* orthorhombic ScB3N4 (Imm2): PBE+D3(BJ) unit cell volume 165.9 Å³, number of atoms in the cell 16
* double perovskite Ca2LuSbO6: DFT-PBE unit cell volume (Z = 2) 263.4 Å³, volume per atom 13.17 Å³
* CaF2-type nickel disilicide: revTPSS unit-cell volume 155.2 Å³, number of formula units Z 4, volume per atom 12.93 Å³
* ZrCoBi (F-43m): r²SCAN+rVV10 volume of the conventional unit cell (12 atoms) 234.0 Å³